CaCr2As2 [I4/mmm, no. 139]; r2SCAN; logarithmic derivative of the magnetic moment with respect to volume 0.53; bulk modulus B 61.4 GPa
C24H16F4I2N2 [P-1, no. 2]; vdW-DF-cx; hole eff. mass (directional harmonic avg.) 3.648 m₀
BaAg3Te3 [P63/m]; HSE06; computed band gap 0.00 eV
CuBi3O6 [P2/m, no. 10]; r2SCAN; a 3.966 Å; b lattice parameter 5.572 Å; unit-cell parameter c 6.768 Å; D_calc 8.944 g cm⁻³; mean nearest-neighbor separation 2.067 Å; conventional unit-cell parameter β 102.5 degrees
wurtzite-derived orthorhombic ZnSnN2 [Pna2_1, no. 33]; r2SCAN+rVV10; net magnetic moment μ 0.00 μB/atom
C5Si3 [Cm, no. 8]; PBEsol; lowest Γ-point phonon frequency excluding acoustic modes (imaginary reported as negative) 267.4 cm-1
Zr2FePdBi2 [I-42d, no. 122]; r2SCAN; powder SHG coefficient 97.2 pm/V; maximum SHG coefficient d for parallel pump and harmonic polarizations 133 pm/V; Miller's rule coefficient Δ 0.013 pm/V
Ba7Ti6O19 [C2/m, no. 12]; r2SCAN; K_0 107 GPa